First-principles data

At the r2SCAN meta-GGA level, ThTi2O6 (C2/m) shows a magnetic moment of 0.00 μB per formula unit.
According to r2SCAN meta-GGA, Ge2 Pd1 Rh1 (No. 14) has a net magnetic moment of 0.00 μB per formula unit.
According to r2SCAN+rVV10, F6 Pb1 Pt1 (No. 148) has a total magnetic moment per formula unit of 0.00 μB.
At the r2SCAN meta-GGA level, Cu5 Mn1 Sn2 (No. 123) shows a total spin moment per formula unit of 3.86 μB.
At the r2SCAN+rVV10 level, Cl4 I3 Nb3 Te1 (No. 156) shows a total magnetic moment of 0.00 μB per formula unit.
At the r2SCAN meta-GGA level, Co1 Nb1 P1 (No. 62) shows a total magnetic moment of 0.76 μB/formula unit.
According to r2SCAN meta-GGA, F12 K2 Pb3 Th1 (No. 174) has a magnetic moment of 0.00 μB/formula unit.
At the r2SCAN meta-GGA level, Ga2 Ir2 Ta1 (No. 139) shows a total magnetic moment of 0.00 μB per formula unit.